First-principles data

orthorhombic CoIr3 (100) surface (Imm2, no. 44), thickness t = 6.7 Å by HSE12s (remark: doubtful: it includes the strain energy of another functional's geometry) -> surface formation energy 2.95 J/m²
monoclinic CuScCaSe3 (P21/m, no. 11) by MACE-MPA-0 (machine-learned potential) -> G_H 26.17 GPa, Young's modulus (Voigt–Reuss–Hill average) 66.94 GPa, Hill-averaged Poisson ratio 0.279, aggregate compressional wave velocity V_P 4.236 km s⁻¹, transverse acoustic velocity v_T in polycrystalline form 2.345 km s⁻¹, Debye temperature from elastic constants 275.9 K
MnPdO4 (C2/m) by r²SCAN+U+rVV10 -> energy above the ground-state hull 76 meV/atom, volumetric mass density 5.74 g cm⁻³
rhombohedral PtRaCl6 (R-3m, no. 166), +0.75% biaxial strain parallel to (0001) by SG4 -> theoretical E_g^dir 1.675 eV
Ba3MgTa2O9 (P-3m1), Tb on Ba's site, site 1a at 0 0 0 by r²SCAN with HSE06 band edges (remark: further charges may be stable) -> N_unpaired (excluding 4f, q = +1) 0.00, N_unpaired (excluding 4f, q = 0) 1
monoclinic AgNaF3 (P21/c, no. 14) by r2SCAN meta-GGA -> effective mass of holes in the b direction 4.5 m0, m* of holes at 13° from the normal to (001) 4.7 m0, m_h at 13° to [100] 5.5 m0
monoclinic Ti3CTe3 (P21/m, no. 11) by HSE06 hybrid DFT -> theoretical SOC-corrected band gap 0.00 eV
hexagonal AuMn4GeN2 (P-6m2, no. 187) by r2SCAN meta-GGA -> largest magnetic moment from the spin density integrated over an atomic sphere 3.40 μ_B, E(best non-AM order) − E(best AM order) -148 meV per magnetic atom
CaBiPO6 (P312) by TASK -> m_e* 0.66 m0
Cu2NiMn3(PO4)6 (P1) by r²SCAN+U -> Cu 3d PDOS per atom integrated over occupied states 9.1, mean energy of the filled copper 3d states measured from the valence band edge -4.04 eV, Ni 3d PDOS per atom integrated over occupied states 8.2, mean energy of the filled nickel 3d states measured from the valence band edge -1.64 eV, Mn 3d PDOS per atom integrated over occupied states 4.8, mean energy of the filled manganese 3d states measured from the valence band edge -4.81 eV
monoclinic NiHf2Si2 (C2/m, no. 12) by r²SCAN+DMFT at 600 K with a fixed double counting -> magnetic-ion share of the DMFT DOS at the gap edge where that share is smaller (0 if gapless or if a wide band sets the gap) 0.00 %
trigonal Sn4HfSe10 (P-3m1, no. 164), [1-100] axis strained uniaxially by -4.5% by HSE06+D3 -> V/N 25.8 Å³/atom
monoclinic Sn2Hg3Rb2S8 (P21/c, no. 14) by r²SCAN+rVV10 -> shear modulus 9.0 GPa, tensile modulus 23.5 GPa, Poisson's ratio (μ) 0.30, volumetric mass density 4.78 g cm⁻³, inverse volume compressibility 19.4 GPa, universal elastic anisotropy index 0.49; vs experiment: Sn2Hg3Rb2S8 (monoclinic): density 4.77 g/cm³ (from X-ray cell)
monoclinic (CH3NH3)2NaRuBr6 (C2/m, no. 12) by r²SCAN+rVV10 -> μ_Ru 0.79 μ_B
monoclinic CdPbSrO2Cl2 (Cm, no. 8) by HSE06 hybrid DFT -> theoretical bandgap 3.99 eV
orthorhombic Si3O4 (Pbam, no. 55) by r2SCAN meta-GGA -> density of states within about 0.4 eV of the Fermi energy 0.076 states/eV per atom
orthorhombic ordered BeSe0.25S0.75 (Pmn21, no. 31), P-on-S substitution (P_{S}) by r²SCAN, against HSE06's band edges -> E_A − E_V 1.40 eV, trap depth of the deepest defect level, relative to the nearest band edge 1.40 eV, acceptor-related photoluminescence band maximum ħω_max 2.61 eV, classical barrier for nonradiative carrier capture 3.73 eV
tetragonal CuTaTi2 (P4/mmm, no. 123) by r2SCAN meta-GGA -> V/N 16.0 Å³/atom
cubic K3HTe (Pm-3m, no. 221) by r²SCAN+rVV10 -> theoretical minimum direct band gap 3.81 eV, theoretical SOC-corrected band gap 3.28 eV
cubic TaTl3Te4 (I-43m, no. 217) by r²SCAN+rVV10 -> weighted surface energy of the Wulff shape 0.25 J/m², ECS flatness 1, equilibrium crystal shape (ECS) elongation 1, degree of sphericity of the equilibrium crystal habit 0.93, E_form (5 nm NP) -0.279 eV atom⁻¹
Nb2FeSi2 (Immm) by r²SCAN with spin–orbit coupling -> magnetocrystalline anisotropy coefficient 0.29 MJ/m³, magnetic anisotropy energy (MAE) 0.13 meV per magnetic atom, magnetocrystalline anisotropy field μ₀H_A 2.4 T, hardness parameter κ 2.01, theoretical limit of the magnetic energy product (BH)_max 18 kJ/m³, spin contribution to the magnetization 0.30 T
wurtzite copper(I) hydride by r2SCAN meta-GGA -> formation energy from the elements 0.12 eV atom⁻¹; vs experiment: formation enthalpy 5.1 kcal/mol (298 K)
PtPbF6 (R-3) by PET-OMat-S (machine-learned potential) -> lowest zone-center optical phonon frequency (negative if imaginary) 83.96 cm⁻¹
interface of Sr0.5Pb0.5Zr0.5Hf0.5O3 with CaZr0.75Sn0.25O3, strained to Sr0.5Pb0.5Zr0.5Hf0.5O3 (001) by a dielectric-dependent hybrid with spin–orbit coupling (remark: this method failed a lab check: barrier for electrons) -> conduction band offset E_c(CaZr0.75Sn0.25O3) − E_c(Sr0.5Pb0.5Zr0.5Hf0.5O3) 0.558 eV
monoclinic NpTl2Li2Te4 (C2/m, no. 12) by r²SCAN+rVV10 -> m_e* 3.90 m0
trigonal Si3N4(10-10) on top of cubic VFeSb(110) by r²SCAN+rVV10 -> ideal work of separation (W_sep) 2.69 J/m², shortest distance across the interface 1.86 Å, interfacial dipole 1.92 eV
monoclinic Mg2BaSi2O7 (C2/c, no. 15), +1.5% biaxial strain parallel to (001) by rigid-ion Morse (force field) (remark: without LO-TO splitting) -> ω_max(Γ) 946 cm⁻¹
HfZrTiS2Se4 (P-1) by r²SCAN+D3(BJ) -> volumetric mass density 5.514 g cm⁻³, nearest-neighbor distance averaged over all atoms 2.549 Å, lattice constant a 7.058 Å, unit-cell edge length b 7.059 Å, unit cell dimension c 9.685 Å, average distance from Hf to its 6 nearest neighbors 2.595 Å
amorphous Sc2O3, N on O's site by HSE06 hybrid DFT (remark: this method failed its lab check; a learned potential made the glass) -> standard deviation of the (+1/0) trap level above E_V among sites 0.29 eV, standard deviation of the (0/-1) trap level above E_V among sites 0.15 eV, standard deviation of the (+1/-1) trap level above E_V among sites 0.18 eV
orthorhombic AlAg3Mg2 (Cmcm, no. 63) by r2SCAN meta-GGA -> density of states at the Fermi level 0.27 per eV per atom
HfNi4As2 (P42/mnm) by r2SCAN meta-GGA -> superconducting pairing gap 0.092 meV, London magnetic penetration depth 70 nm, superconducting coherence length 410 nm, renormalized Sommerfeld coefficient γ_0(1 + λ_ep) 21 mJ/(K² mol of formula units), total density of states at E_F (spin up + spin down) 0.88 per eV per atom, plasma frequency 3.4 eV
La8Co4In (C2/m) by r2SCAN meta-GGA -> B_0 39 GPa